First-principles data

Formula & Symmetry & Theory & Remark & Average electron speed at the Fermi level [10⁵ m/s] \\
\hline
hcp Ru & P6$_3$/mmc & MS-PBEl & doubtful & 6.709 \\